r2SCAN+U predicts that V2TiO6 in P2_1 has a lowest optical phonon frequency at Γ of 95 cm⁻¹.
r²SCAN predicts that Ru4VTiGe2 in R-3m has a lowest optical phonon frequency at Γ of 148 cm⁻¹ and a maximum zone-center phonon frequency without the nonanalytic correction of 286 cm⁻¹.